Compound, Space group, Method, Remark, E_f [eV atom⁻¹]
SrRhO3 (strontium rhodium oxide), "I4/mcm, tetragonal", r2SCAN, -, -1.82
Rb6PbBr8 (rubidium lead bromide), "R-3, rhombohedral", r²SCAN+rVV10, -, -1.79
TaNb2Fe5B2, P4/mbm, r2SCAN, -, -0.21
YRhPtSi2, I-4m2, r2SCAN, -, -1.15
SnGeTi2O6, Pm, LDA, doubtful: it includes the strain energy of another functional's geometry, -2.54
Mg2Ni3Ge (magnesium nickel germanide), "P63/mmc, hexagonal", r2SCAN, -, -0.35
GdPd2Si (gadolinium palladium silicide), "Pnma, orthorhombic", r2SCAN, -, -0.96
HfPt7 intermetallic, "I4/mmm, tetragonal", HSE06, doubtful: it includes the strain energy of another functional's geometry, -0.66